Calculated properties

[r2SCAN] Sc3IrZn2 (I4/mmm), I4/mmm order with 67% unlike pairs: theoretical density = 7.142 g/cc, ⟨dNN⟩ = 2.831 angstrom, lattice parameter a = 4.650 angstrom, c-axis length = 19.69 angstrom
[r2SCAN+rVV10] C12H14CuF3O2 (P-1, No. 2): DOS effective mass md* of the conduction band = 5.7 m_0, effective density of states in the conduction band at 300 K = 3.4e+20 per cm³, splitting between the lowest and second-lowest conduction bands = 0.48 eV, hole effective mass = 11 m_0, hole DOS mass mdh = 7.1 m_0, valence-band effective DOS at 300 K = 4.8e+20 per cm³
[r2SCAN] Sr4In3Si (Pmm2): heat of formation = -0.53 eV/atom
[r2SCAN+rVV10] Rb4Cd3Br10 (I4/mmm): dNN(Cd–Br) = 2.68 angstrom, dNN(Rb–Br) = 3.38 angstrom
[r2SCAN+rVV10] HfSnS3 (Pnma, No. 62), neutral Sn vacancy, tin chemical potential at its upper limit: ΔM_tot = 0.0 μ_B
[HSE06] Ra2ThO4 (Pbca, No. 61): cell volume per atom = 20.8 Å^3/atom
[r2SCAN+U] BiNiIn2O6 (R3, No. 146), T = 300 K (remark: metallic, and in good metals electrons carry most of the heat; the lattice part leaves out scattering by electrons, so may be too high): κL along a in a single 100 nm grain = 2.5 W/mK, b-axis κph within one 100 nm crystallite = 2.5 W/mK, intragrain lattice thermal conductivity along c for a grain size of 100 nm = 2.3 W/mK
[r2SCAN] PdPt4S8 (R-3m, No. 166): interband imaginary permittivity ε″ at 0.5 eV = 18, interband imaginary permittivity ε″ at 0.75 eV = 18, interband imaginary permittivity ε″ at 1 eV = 22, interband imaginary permittivity ε″ at 1.25 eV = 16, interband imaginary permittivity ε″ at 1.5 eV = 12, interband imaginary permittivity ε″ at 2 eV = 11
[HSE06+BSE] Li4OBr2 (I4/mmm, No. 139), uniaxial strain ε = +2.25% along [110]: n at 589 nm including e–h interaction = 2.020
[r2SCAN] CaYSi3 (Cmcm, No. 63): average QTAIM atomic volume of Ca = 14.4 Å³, average QTAIM atomic volume of Y = 16.3 Å³, average QTAIM atomic volume of Si = 24.3 Å³
[r2SCAN+U] trititanium pentoxide (Cmc21, No. 36): maximum spin moment within an atomic sphere = 0.66 μ_B, energy of the most stable non-altermagnetic spin configuration with respect to the most stable altermagnetic one = -7.8 meV per magnetic atom
[r2SCAN+U+rVV10] Cs2KCr2Br7 (I4/mmm, No. 139): Vzz(Cs) = -0.02 ×10²¹ V/m², Vzz(K) = 0.03 ×10²¹ V/m², Vzz(Cr) = -0.81 ×10²¹ V/m², electric field gradient asymmetry η at the chromium nucleus = 0.00, magnitude of CQ(Cr) = 2.94 MHz, highest Cr NQR frequency = 1.47 MHz
[MACE-MPA-0 (machine-learned potential)] MgTiZn2 (Fm-3m, No. 225): lowest q = 0 optical phonon frequency ν_opt (minus sign if imaginary) = 116.6 cm⁻¹
[r2SCAN] TiFe3 (Cmcm, No. 63): Bader partial charge averaged over Ti sites = 1.22 e, Bader partial charge averaged over Fe sites = -0.41 e
[r2SCAN+D3(BJ)-ATM] Sc2InN3(0 0 1) slab (Cmcm, No. 63), 6.8 Å thick film: E_vac − E_CBM = 2.35 eV
[PBEsol] cadmium selenide (P63/mmc, No. 194), initially C2/m (remark: doubtful: it includes the strain energy of another functional's geometry): heat of formation = -0.48 eV/atom [observed: CdSe (α, P63mc): formation enthalpy -141.9 kJ/mol (298.15 K, from vapour pressure at 813-1013 K, Knudsen effusion)]
[r2SCAN+rVV10] Ba3SnO (Imma, No. 74): real part of the dielectric function at 633 nm = 6.9, imaginary dielectric function ε2(633 nm) = 12
[r2SCAN] Sr2RhAg3Sn4 (P-4m2, No. 115): worst-axis resistivity scaling figure of merit ρ0 × λ = 68.6 ×10⁻¹⁶ Ω m²
[r2SCAN+rVV10 shifted to the HSE06 gap] AgHP2O6 (C2/c, No. 15): RI (long-wavelength limit) = 1.69, ε_inf = 2.86, 589 nm refractive index = 1.71, birefringence in the long-wavelength limit = 0.050, birefringence at a wavelength of 589 nm = 0.049, νd = 49
[HSE06] Ta6Nb (R-3, No. 148): theoretical E_gap = 0.00 eV
[r2SCAN+rVV10] ScPaSe4 (C2/m): dNN(Sc–Se) = 2.71 angstrom, dNN(Pa–Se) = 2.73 angstrom
[r2SCAN] Sc5As4Se (I4/m, No. 87): cell volume per atom = 20.5 Å^3/atom
[r2SCAN+rVV10] RbLiPaS3 (Cmcm): Pa-site μ_spin magnitude (incl. SOC) = 0.85 μ_B
[evGW@r2SCAN] RbCu3Se2 (P-3m1, No. 164): theoretical E_gap = 2.17 eV
[r2SCAN] HfTiPdAu (P4mm): density of states at the Fermi level with spin-orbit coupling = 0.50 per eV per atom
[PBEsol] CoGe2 (Cmce), +3% biaxial strain in the (100) plane: N(E) within ~0.4 eV of EF = 0.496 states/eV per atom, strain energy per atom = 19.25 meV per atom, avg. in-plane stress (+ = tension) = 7.119 GPa
[r2SCAN] MoZrSeTe3 (P3m1): N(E) within ~0.4 eV of EF = 0.269 states/eV per atom
[PBEsol] TiVAl4 (I41md, No. 109): theoretical density = 3.84 g/cc, energy relative to the most stable decomposition products = 41 meV per atom, density of states at the Fermi energy = 0.66 per eV per atom
[mBJ] potassium hexachlorocadmate (R-3c, No. 167), +3% equibiaxial strain in (0001): theoretical E_gap = 6.33 eV
[HSE06] amorphous HfAl2O5, In on Hf's site, mean over sites (remark: this method failed its lab check; a learned potential made the glass): E(0/-1) - E_VBM = 1.15 eV, E_CBM - E(0/-1) = 4.58 eV, E(-1/-2) - E_VBM = 5.27 eV, E_CBM - E(-1/-2) = 0.46 eV, E(-2/-3) - E_VBM = 4.20 eV, E_CBM - E(-2/-3) = 1.53 eV
[r2SCAN+U+rVV10 shifted to the HSE06 gap] (NH4)2CrCl5·H2O (Pnma, No. 62): RI (long-wavelength limit) = 1.74, ε_inf = 3.03, 589 nm refractive index = 1.77, birefringence in the long-wavelength limit = 0.042, birefringence at a wavelength of 589 nm = 0.046, νd = 32
[r2SCAN] Tl2Sr3O6 (Pbam): magnetic moment per atom = 0.00 μB per atom